{"formula": "SnSi3CGe3", "sg": "Amm2", "case": "(010) surface, 12.3 Å film", "xc": "DFT-PBEsol", "theoretical energy band gap [eV]": 0.00}
{"formula": "AsSeI", "sg": "P21/c", "xc": "DFT-HSE06", "theoretical energy band gap [eV]": 2.05}
{"formula": "orthorhombic BeGa2GeN4", "sg": "Pmn2_1", "xc": "DFT-HSE06", "theoretical energy band gap [eV]": 4.00}
{"formula": "orthorhombic KCNS", "case": "uniaxially strained by +2% along [100]", "xc": "DFT (LDA)", "theoretical energy band gap [eV]": 3.82}
{"formula": "rhombohedral RaSrSTe", "sg": "R3m", "xc": "rVV10", "theoretical energy band gap [eV]": 1.60}
{"formula": "triclinic Rb2B2P2O9", "sg": "P-1", "xc": "DFT-HSE06", "theoretical energy band gap [eV]": 7.55}
{"formula": "tetragonal Rb2CdGeSe4", "sg": "I-4", "xc": "MS-B86bl", "theoretical energy band gap [eV]": 1.99}
{"formula": "rhombohedral Sc8PTe4S3", "sg": "R-3m", "xc": "DFT-r2SCAN", "theoretical energy band gap [eV]": 0.00}
{"formula": "tetragonal CaCuAsF", "sg": "P4/nmm", "case": "uniaxially strained by +0.5% along [100]", "xc": "DFT-PBEsol", "theoretical energy band gap [eV]": 0.00}
{"formula": "tetragonal Nb6MoZn", "sg": "I4/mmm", "xc": "DFT-r2SCAN", "theoretical energy band gap [eV]": 0.00}
{"formula": "V2CP MAX phase", "xc": "DFT-r2SCAN", "theoretical energy band gap [eV]": 0.00}
{"formula": "trigonal MgB3N3Se", "sg": "P-3", "xc": "DFT-HSE06", "theoretical energy band gap [eV]": 3.94}
{"formula": "monoclinic Cs2NaInI4", "sg": "P2/m", "xc": "MVS", "theoretical energy band gap [eV]": 3.12}
{"formula": "monoclinic KTaVO5", "sg": "C2/c", "xc": "DFT-HSE06", "theoretical energy band gap [eV]": 2.26}
{"formula": "Y2GeS", "sg": "I-42d", "case": "on the lattice of In2GeS", "xc": "DFT-HSE06", "theoretical energy band gap [eV]": 0.61}
{"formula": "Sr2MgZn", "sg": "P4/mmm", "case": "+2.25% shear strain between [100] and [001]", "xc": "SCAN", "theoretical energy band gap [eV]": 0.00}